Simulation summary

tetragonal CoLaGe3 in I4mm / r2SCAN / magnetic moment 0.00 μB per formula unit
rhombohedral SnB2VO6 in R-3 / r2SCAN (remark: other calculations of this phase find no net moment) / total magnetization 1.0 μB per formula unit
SrCd3O4 in C2/m / HSE06 / magnetic moment 0.00 μB/formula unit
KCuMn2O6 in C2/m / r²SCAN+U (remark: the magnetic order is undecided) / net moment per formula unit 4.0 μB
SrTlSn in P63mc / r2SCAN / total spin moment 0.00 μB per formula unit
tetragonal NbTaY2Ge2 in P-4m2 / r2SCAN / magnetic moment 1.36 μB/formula unit
monoclinic V2Mo2S7Se in Pm / optB88-vdW (remark: another spin order may be lower) / total spin moment 1.18 μB per formula unit
ZrNF in Pmmn / optB86b-vdW / net magnetic moment 0.00 μB per formula unit
Rb2NaAgTe2 in P-4m2 / PBE / total spin moment 0.00 μB/formula unit
AlNbSe2I5 in C2/m / r²SCAN+rVV10 / total spin moment per formula unit 0.00 μB
cubic CrCs3H6 in Fm-3m / r2SCAN / net magnetic moment 0.00 μB per formula unit
rhombohedral OsLaBa2O6 in R-3 / PBE0 / magnetic moment 0.00 μB per formula unit
orthorhombic CdK2Cl4 in Cmmm / r²SCAN+rVV10 / net magnetic moment 0.00 μB/formula unit
monoclinic GaFeSr2F9 in P2_1 / r2SCAN (remark: another spin order may be lower) / net moment 4.00 μB/formula unit
monoclinic AlCu3Pd6 in P2_1/m / r2SCAN / net moment per formula unit 0.00 μB
monoclinic VO4Se in P2_1/c / r²SCAN+U / total magnetic moment per formula unit 1.00 μ_B